First-principles data

| formula | symmetry | case | method | remark | result |
|---|---|---|---|---|---|
| SrGe$_2$P$_2$ | P4$_2$mc, No. 105 | O$_{P}$ center, in the growth that favours it most | r²SCAN with HSE06 band edges | - | E$_f$(q = +1, E$_F$ = E$_{VBM}$) 1.72 eV; E$_f$(q = -1, E$_F$ = E$_{VBM}$) 3.20 eV |
| Mo$_4$La$_3$O$_{16}$F | P$\bar{1}$, No. 2 | Zr$_{La}$ center, site 2i at 0.22 0.72 0.38, in the growth that favours it most | r²SCAN with HSE06 band edges | further charges may be stable | E$_f$(q = +1, E$_F$ = E$_{VBM}$) -2.20 eV; E$_f$(q = 0, E$_F$ = E$_{VBM}$) 1.59 eV; E$_f$(q = -1, E$_F$ = E$_{VBM}$) 7.56 eV |
| La2SiO4Se | Pbcm | Se on O's site, site 8e at 0.45 0.23 0.62, in the growth that favours it most | r²SCAN with HSE06 band edges | further charges may be stable | E$_f$(q = +2, E$_F$ = E$_{VBM}$) 1.86 eV; E$_f$(q = +1, E$_F$ = E$_{VBM}$) 2.04 eV; E$_f$(q = 0, E$_F$ = E$_{VBM}$) 2.71 eV; E$_f$(q = -2, E$_F$ = E$_{VBM}$) 9.92 eV |
| AlCu$_2$BS$_4$ | I$\bar{4}$, No. 82 | Si$_{Al}$ center, in the growth that favours it most | r²SCAN with HSE06 band edges | - | E$_f$(q = +1, E$_F$ = E$_{VBM}$) -0.27 eV; E$_f$(q = -1, E$_F$ = E$_{VBM}$) 4.26 eV; E$_f$(q = -2, E$_F$ = E$_{VBM}$) 7.46 eV; E$_f$(q = -3, E$_F$ = E$_{VBM}$) 10.66 eV |
| PdBaS$_2$ | Cmcm, No. 63 | S$_{i}$ center, in the growth that favours it most | r²SCAN+rVV10 with HSE06 band edges | - | E$_f$(q = +2, E$_F$ = E$_{VBM}$) 0.77 eV; E$_f$(q = +1, E$_F$ = E$_{VBM}$) 1.11 eV; E$_f$(q = 0, E$_F$ = E$_{VBM}$) 0.84 eV; E$_f$(q = -1, E$_F$ = E$_{VBM}$) 2.27 eV; E$_f$(q = -2, E$_F$ = E$_{VBM}$) 3.59 eV |
| Zn3SeS2 | Cc | Ni on Zn's site, site 4a at 0.02 0.41 0.01, in the growth that favours it most | r²SCAN with HSE06 band edges | - | E$_f$(q = +1, E$_F$ = E$_{VBM}$) 0.04 eV; E$_f$(q = 0, E$_F$ = E$_{VBM}$) 0.41 eV; E$_f$(q = -1, E$_F$ = E$_{VBM}$) 2.52 eV; E$_f$(q = -2, E$_F$ = E$_{VBM}$) 6.04 eV |
| strontium trisulfide | P$\bar{4}$2$_1$m, No. 113 | Cl$_{S}$ center, site 4e at 0.18 0.68 0.47, in the growth that favours it most | r²SCAN with HSE06 band edges | - | E$_f$(q = +1, E$_F$ = E$_{VBM}$) 0.57 eV; E$_f$(q = 0, E$_F$ = E$_{VBM}$) 1.17 eV; E$_f$(q = -1, E$_F$ = E$_{VBM}$) 2.48 eV |
| tetragonal garnet calcium metagermanate | - | Ca$_{i}$ center, in the growth that favours it most | r²SCAN with HSE06 band edges | - | E$_f$(q = 0, E$_F$ = E$_{VBM}$) 6.28 eV |